Computed values

| Formula | Symmetry | Case | Theory | Remark | Result |
|---|---|---|---|---|---|
| amorphous B<sub>51</sub>H<sub>28</sub>N<sub>21</sub> (2.017 g/cc) | - | - | r2SCAN+rVV10 | a learned potential made the glass | harmonic heat capacity (100 K) 0.188 J/(g K); harmonic heat capacity (150 K) 0.385 J/(g K); harmonic heat capacity (200 K) 0.612 J/(g K); harmonic heat capacity (250 K) 0.845 J/(g K); harmonic heat capacity (300 K) 1.07 J/(g K); harmonic heat capacity (400 K) 1.44 J/(g K) |
| monoclinic YAu<sub>2</sub>(SO<sub>4</sub>)<sub>4</sub> | C2/m, monoclinic | - | DFT-r2SCAN | without LO-TO splitting | top optical phonon 1236 cm⁻¹ |
| Y3Co2Ge3 | Cmcm | - | DFT-r2SCAN | without LO-TO splitting | top optical phonon 265 cm⁻¹ |
| orthorhombic ordered W<sub>0.5</sub>Mo<sub>0.5</sub>Si<sub>0.5</sub>Ge<sub>1.5</sub> | Amm2, orthorhombic | - | DFT-PBEsol | - | volume 14.5 Å³ per atom |
| Ba2BiMgO6 | Fm-3m | - | r2SCAN+rVV10 | - | spin polarisation of the current, negative for the minority spin -100 %; root-mean-square Fermi velocity 1.45 10⁵ m/s; lowest plasma frequency of any direction 1.54 eV; resistivity times mean free path 34.2 10⁻¹⁶ Ω m²; resistivity times mean free path, along the best axis 34.2 10⁻¹⁶ Ω m²; resistivity times mean free path, along the worst axis 34.2 10⁻¹⁶ Ω m² |
| orthorhombic Nb<sub>2</sub>Co<sub>3</sub>Rh<sub>3</sub> | Pmmm, orthorhombic | - | DFT-r2SCAN | - | energy of formation -0.29 eV per atom |
| monoclinic Zn<sub>2</sub>MnWS<sub>6</sub> | C2/m, monoclinic | - | r2SCAN+rVV10 | - | energy of formation -0.64 eV per atom |
| RhTe<sub>2</sub> on 3C-SiC(110) | - | - | r2SCAN with HSE06 band edges | this method failed its lab check | electron barrier 0.71 eV; hole barrier 1.51 eV |
| trigonal ordered Ge<sub>0.5</sub>Si<sub>0.5</sub>O<sub>2</sub> | P3<sub>1</sub>21, trigonal | 600 K | DFT-r2SCAN | - | median speed (heat carriers along the worst direction) 2.1 km/s; median lifetime (heat carriers along the worst direction) 4.5 ps |
| C2/m Ni3Sn4(100) on Pnma Sb2S3(101) | - | - | r2SCAN+rVV10 | - | shortest distance across 2.15 Å; interface dipole -1.10 eV |
| monoclinic Ag<sub>3</sub>BiCl<sub>7</sub> | Cm, monoclinic | - | r2SCAN+rVV10 | - | distance to the next valence band of its spin 0.06 eV |
| triclinic Gd<sub>3</sub>(BO<sub>3</sub>)S<sub>3</sub> | P-1, triclinic | - | DFT-r2SCAN | - | bulk modulus 98 GPa |
| monoclinic K<sub>2</sub>ThSeS<sub>2</sub> | C2/m, monoclinic | - | r2SCAN+rVV10 | - | mean Bader charge (K) 0.81 e; mean Bader charge (Th) 2.34 e; mean Bader charge (Se) -1.30 e; mean Bader charge (S) -1.32 e |
| cubic Y<sub>2</sub>InTe<sub>4</sub> | Fd-3m, cubic | - | r2SCAN+rVV10 | - | states at Fermi level with spin-orbit coupling 0.36 per eV per atom |
| tetragonal CaGa<sub>6</sub> | P4/mmm, tetragonal | - | DFT-r2SCAN | - | volume 19.9 Å³ per atom |
| Ti4Cu2In5 | P2/m | - | DFT-r2SCAN | - | states at the Fermi level per eV per atom of its element (Ti 3d) 0.81; states at the Fermi level per eV per atom of its element (Cu 3d) 0.11; states at the Fermi level per eV per atom of its element (In 5s) 0.019; states at the Fermi level per eV per atom of its element (In 5p) 0.14 |
| BeZn2S3 | Imm2 | Al substituting for Be, 1 in 5 | DFT-r2SCAN | - | lattice constant a 3.717 Å; lattice constant b 11.15 Å; lattice constant c 5.226 Å; mean distance from the doped site to its 4 nearest neighbours 2.284 Å; change in volume per atom 1.907 % |
| monoclinic K<sub>2</sub>Pb<sub>3</sub>Br<sub>8</sub> | C2/m, monoclinic | - | r2SCAN+rVV10 | - | electron mass (along b) 0.34 m_e; electron mass (at 3° from c) 0.57 m_e; electron mass (at 3° from the normal to the bc plane) 1.3 m_e |
| cubic Li<sub>3</sub>AlN<sub>2</sub> | Ia-3, cubic | lithium-on-aluminum antisite | DFT-HSE06 | - | transition level above valence band (0/-1) 1.00 eV; transition level below conduction band (0/-1) 3.15 eV; transition level above valence band (-1/-2) 1.51 eV; transition level below conduction band (-1/-2) 2.64 eV |
| MoSi2-type Ti2Pd | I4/mmm | - | DFT-r2SCAN | - | reflectance (450 nm) 58 %; reflectance (550 nm) 61 %; reflectance (633 nm) 62 %; reflectance (650 nm) 61 % |
| trigonal ordered MgSe<sub>0.5</sub>S<sub>0.5</sub> | P3m1, trigonal | - | DFT-r2SCAN | - | highest polar longitudinal frequency 396 cm-1 |
| rhombohedral HgGa<sub>4</sub>P<sub>4</sub>Se | R3m, rhombohedral | +1.5% (0001) biaxial strain | DFT-PBEsol | - | energy relative to the unstrained cell 4.653 meV/atom; mean in-plane stress, positive in tension 2.260 GPa |
| La2Pd4ZnAs3 | P-4m2 | - | DFT-r2SCAN | - | bulk modulus 113 GPa |
| tetragonal AgCu<sub>5</sub> | P4/mmm, tetragonal | under 10 GPa | BEEF-vdW | - | volume 12.4 Å³ per atom |